Computed values

Task: estimate the r2SCAN+U result for Mn2Ba2O5 (Pbam).
Answer: Ba 5p electron count per atom (filled states) 5.9, band center ε_5p − E_VBM of occupied Ba states -10.60 eV, Mn 3d electron count per atom (filled states) 5.0, band center ε_3d − E_VBM of occupied Mn states -3.35 eV, O 2p electron count per atom (filled states) 5.2 and band center ε_2p − E_VBM of occupied O states -2.21 eV

Q: What does r²SCAN give for W3CeRb2O12 (R-3m)?
A: The Rb 4p electron count per atom (filled states) is 6.0, the band center ε_4p − E_VBM of occupied Rb states is -9.38 eV, the Ce 5d electron count per atom (filled states) is 1.4, the band center ε_5d − E_VBM of occupied Ce states is -2.74 eV, the Ce 4f electron count per atom (filled states) is 0.9 and the band center ε_4f − E_VBM of occupied Ce states is -1.25 eV.

Task: estimate the r²SCAN result for Al6GaRu5 (Immm).
Answer: Al 3p electron count per atom (filled states) 2.0 and centre of gravity of the occupied Al 3p states with respect to the Fermi energy -4.30 eV

Task: estimate the r²SCAN result for MnW3 (Pm-3n).
Answer: W 5d electron count per atom (filled states) 5.0, centre of gravity of the occupied W 5d states with respect to the Fermi energy -2.84 eV, Mn 3d electron count per atom (filled states) 5.7 and centre of gravity of the occupied Mn 3d states with respect to the Fermi energy -2.45 eV

Task: estimate the r2SCAN+U result for Cr4BaSb2O12 (I4/m).
Answer: Sb 5p electron count per atom (filled states) 1.0, band center ε_5p − E_VBM of occupied Sb states -5.54 eV, O 2p electron count per atom (filled states) 5.1 and band center ε_2p − E_VBM of occupied O states -3.44 eV

Task: estimate the r2SCAN+rVV10 result for Pd3CeK2S6 (Fmmm).
Answer: K 3p electron count per atom (filled states) 6.0, band center ε_3p − E_VBM of occupied K states -13.32 eV, Ce 5d electron count per atom (filled states) 2.3, Ce 4f electron count per atom (filled states) 1.0, band center ε_4f − E_VBM of occupied Ce states -0.85 eV and Pd 4d electron count per atom (filled states) 8.8

Task: estimate the r2SCAN+rVV10 result for Pu3Rb2Se6 (C2/m).
Answer: Rb 4p electron count per atom (filled states) 6.0, centre of gravity of the occupied Rb 4p states with respect to the Fermi energy -11.30 eV, Pu 6d electron count per atom (filled states) 2.1, Pu 5f electron count per atom (filled states) 5.2, centre of gravity of the occupied Pu 5f states with respect to the Fermi energy -1.22 eV and Se 4p electron count per atom (filled states) 4.6

Q: What does r2SCAN+rVV10 give for C2H8N4O6Zn (P-1)?
A: The N 2p electron count per atom (filled states) is 3.4, the band center ε_2p − E_VBM of occupied N states is -3.81 eV, the H 1s electron count per atom (filled states) is 0.4 and the band center ε_1s − E_VBM of occupied H states is -6.67 eV.

Task: estimate the r2SCAN+rVV10 result for TlGeCl2F (P21/m).
Answer: Tl 6s electron count per atom (filled states) 2.0, band center ε_6s − E_VBM of occupied Tl states -3.15 eV, Tl 6p electron count per atom (filled states) 0.5, band center ε_6p − E_VBM of occupied Tl states -2.70 eV, Ge 4s electron count per atom (filled states) 1.7 and band center ε_4s − E_VBM of occupied Ge states -5.05 eV

Task: estimate the r2SCAN+U result for Mn2Ba3O8 (R-3m).
Answer: Ba 5p electron count per atom (filled states) 5.9, band center ε_5p − E_VBM of occupied Ba states -11.23 eV, Mn 3d electron count per atom (filled states) 4.8, band center ε_3d − E_VBM of occupied Mn states -4.28 eV, O 2p electron count per atom (filled states) 5.0 and band center ε_2p − E_VBM of occupied O states -2.87 eV

Task: estimate the r²SCAN result for ordered inverse spinel In2MgO4 (P4122).
Answer: In 5s electron count per atom (filled states) 0.6, band center ε_5s − E_VBM of occupied In states -4.38 eV, In 5p electron count per atom (filled states) 0.7, band center ε_5p − E_VBM of occupied In states -2.64 eV, O 2p electron count per atom (filled states) 5.1 and band center ε_2p − E_VBM of occupied O states -1.72 eV

Task: estimate the r2SCAN+U result for lithiomarsturite (LiCa2Mn2Si5O15H).
Answer: O 2p electron count per atom (filled states) 5.2 and band center ε_2p − E_VBM of occupied O states -4.22 eV

Task: estimate the r²SCAN result for SnInSc (P21/c).
Answer: Sc 3d electron count per atom (filled states) 1.9, centre of gravity of the occupied Sc 3d states with respect to the Fermi energy -1.57 eV, In 5s electron count per atom (filled states) 1.2, centre of gravity of the occupied In 5s states with respect to the Fermi energy -5.30 eV, In 5p electron count per atom (filled states) 2.0 and centre of gravity of the occupied In 5p states with respect to the Fermi energy -3.36 eV

Task: estimate the r²SCAN result for Fe3Ba2B5 (C2).
Answer: Ba 5p electron count per atom (filled states) 5.9, centre of gravity of the occupied Ba 5p states with respect to the Fermi energy -13.44 eV, Fe 3d electron count per atom (filled states) 6.7, centre of gravity of the occupied Fe 3d states with respect to the Fermi energy -2.54 eV, B 2p electron count per atom (filled states) 2.8 and centre of gravity of the occupied B 2p states with respect to the Fermi energy -3.53 eV

Task: estimate the r²SCAN result for Hf3TaAl8 (R3m).
Answer: Hf 5d electron count per atom (filled states) 3.2, centre of gravity of the occupied Hf 5d states with respect to the Fermi energy -2.27 eV, Ta 5d electron count per atom (filled states) 4.1, centre of gravity of the occupied Ta 5d states with respect to the Fermi energy -2.18 eV, Al 3p electron count per atom (filled states) 2.3 and centre of gravity of the occupied Al 3p states with respect to the Fermi energy -4.42 eV

Task: estimate the r²SCAN result for IrCaGe (Pnma).
Answer: Ir 5d electron count per atom (filled states) 8.3, centre of gravity of the occupied Ir 5d states with respect to the Fermi energy -2.60 eV, Ge 4s electron count per atom (filled states) 1.5, centre of gravity of the occupied Ge 4s states with respect to the Fermi energy -9.15 eV, Ge 4p electron count per atom (filled states) 3.2 and centre of gravity of the occupied Ge 4p states with respect to the Fermi energy -3.42 eV

Q: What does r²SCAN give for Zr3Sb5 (P-4n2)?
A: The Zr 4d electron count per atom (filled states) is 3.2, the centre of gravity of the occupied Zr 4d states with respect to the Fermi energy is -2.45 eV, the Sb 5s electron count per atom (filled states) is 1.6, the centre of gravity of the occupied Sb 5s states with respect to the Fermi energy is -9.79 eV, the Sb 5p electron count per atom (filled states) is 3.4 and the centre of gravity of the occupied Sb 5p states with respect to the Fermi energy is -3.35 eV.

Q: What does r²SCAN give for CoSc4Ge8 (Pmm2)?
A: The Sc 3d electron count per atom (filled states) is 1.9, the centre of gravity of the occupied Sc 3d states with respect to the Fermi energy is -2.00 eV, the Co 3d electron count per atom (filled states) is 8.1, the centre of gravity of the occupied Co 3d states with respect to the Fermi energy is -1.92 eV, the Ge 4s electron count per atom (filled states) is 1.4 and the centre of gravity of the occupied Ge 4s states with respect to the Fermi energy is -8.58 eV.

Task: estimate the r²SCAN result for SnLa4 (Imma).
Answer: La 5d electron count per atom (filled states) 2.3, centre of gravity of the occupied La 5d states with respect to the Fermi energy -1.18 eV, La 4f electron count per atom (filled states) 0.1, centre of gravity of the occupied La 4f states with respect to the Fermi energy -0.83 eV, Sn 5s electron count per atom (filled states) 1.3 and centre of gravity of the occupied Sn 5s states with respect to the Fermi energy -7.17 eV

Q: What does r2SCAN+rVV10 give for NH4CN7 (P21)?
A: The C 2p electron count per atom (filled states) is 2.0, the band center ε_2p − E_VBM of occupied C states is -5.84 eV, the H 1s electron count per atom (filled states) is 0.5, the band center ε_1s − E_VBM of occupied H states is -7.43 eV, the N 2p electron count per atom (filled states) is 3.2 and the band center ε_2p − E_VBM of occupied N states is -4.71 eV.

Q: What does r²SCAN give for CaAg2Au4Ge (R-3m)?
A: The Ag 4d electron count per atom (filled states) is 9.9, the centre of gravity of the occupied Ag 4d states with respect to the Fermi energy is -4.80 eV, the Au 5d electron count per atom (filled states) is 9.8, the centre of gravity of the occupied Au 5d states with respect to the Fermi energy is -4.65 eV, the Ge 4s electron count per atom (filled states) is 1.8 and the centre of gravity of the occupied Ge 4s states with respect to the Fermi energy is -8.32 eV.

Task: estimate the r²SCAN result for Y12Al7P (I4/mcm).
Answer: Y 4d electron count per atom (filled states) 2.0, centre of gravity of the occupied Y 4d states with respect to the Fermi energy -1.57 eV, Al 3p electron count per atom (filled states) 2.5, centre of gravity of the occupied Al 3p states with respect to the Fermi energy -1.46 eV, P 3p electron count per atom (filled states) 3.9 and centre of gravity of the occupied P 3p states with respect to the Fermi energy -3.27 eV

Task: estimate the r2SCAN+rVV10 result for C8H12N6NiO6 (P21/c).
Answer: N 2p electron count per atom (filled states) 3.4, band center ε_2p − E_VBM of occupied N states -5.55 eV, H 1s electron count per atom (filled states) 0.6 and band center ε_1s − E_VBM of occupied H states -7.08 eV

Task: estimate the r²SCAN result for V6Mo5Ge (Immm).
Answer: Ge 4p electron count per atom (filled states) 3.1 and centre of gravity of the occupied Ge 4p states with respect to the Fermi energy -3.94 eV